CrOCl (Pmmn), at a temperature of 600 K
functional: r2SCAN+U+rVV10
median phonon MFP for thermal transport: 24 nm
median group velocity of heat-carrying phonons: 3.8 km/s
κ-weighted median phonon relaxation time: 6.0 ps

FeSiP3O11 (R-3c), at a temperature of 300 K
functional: r2SCAN+U
median phonon MFP for thermal transport: 34 nm
median group velocity of heat-carrying phonons: 3.4 km/s
κ-weighted median phonon relaxation time: 10 ps